First-principles data

Within r²SCAN, harmonic, RhCaH$_{3}$ (space group Pm$\bar{3}$m, #221) (element: Rh) is found to have a r2SCAN-calculated lowest optical vibrational frequency at Γ (minus sign for imaginary modes) of 171 cm^-1, a highest Γ-point phonon frequency without LO-TO splitting (r2SCAN) of 1243 cm^-1, a r2SCAN frequency of the softest cell-doubling mode (imaginary shown as negative) of 105 cm^-1, a r²SCAN minimum phonon frequency (negative if imaginary, otherwise set to 0) of 0 cm^-1, an ω$_{max}$ (r2SCAN) of 1429 cm^-1 and a r2SCAN phonon frequency averaged over all modes of 630 cm^-1.

Within r²SCAN, harmonic, Hf$_{2}$Ba$_{3}$O$_{7}$ (space group I4/mmm, #139) is found to have a r2SCAN-calculated lowest optical vibrational frequency at Γ (minus sign for imaginary modes) of 64 cm^-1, a highest Γ-point phonon frequency without LO-TO splitting (r2SCAN) of 673 cm^-1, a r2SCAN frequency of the softest cell-doubling mode (imaginary shown as negative) of 33 cm^-1, a r²SCAN minimum phonon frequency (negative if imaginary, otherwise set to 0) of 0 cm^-1, an ω$_{max}$ (r2SCAN) of 798 cm^-1 and a r2SCAN phonon frequency averaged over all modes of 264 cm^-1.

Within r²SCAN+rVV10, harmonic, BaOs2Sb2 (space group I4/mmm) (element: Sb) is found to have a r2SCAN-calculated lowest optical vibrational frequency at Γ (minus sign for imaginary modes) of 75 cm^-1, a highest Γ-point phonon frequency without LO-TO splitting (r2SCAN) of 220 cm^-1, a r2SCAN frequency of the softest cell-doubling mode (imaginary shown as negative) of 39 cm^-1, a r²SCAN minimum phonon frequency (negative if imaginary, otherwise set to 0) of 0 cm^-1, an ω$_{max}$ (r2SCAN) of 223 cm^-1 and a r2SCAN phonon frequency averaged over all modes of 130 cm^-1.

LaRe4Ge2 (space group Cmmm) (element: Ge) was studied in r²SCAN, harmonic, where its r2SCAN-calculated lowest optical vibrational frequency at Γ (minus sign for imaginary modes) equals 95 cm^-1, its highest Γ-point phonon frequency without LO-TO splitting (r2SCAN) equals 246 cm^-1, its r2SCAN frequency of the softest cell-doubling mode (imaginary shown as negative) equals 49 cm^-1, its r²SCAN minimum phonon frequency (negative if imaginary, otherwise set to 0) equals 0 cm^-1, its ω$_{max}$ (r2SCAN) equals 265 cm^-1 and its r2SCAN phonon frequency averaged over all modes equals 160 cm^-1.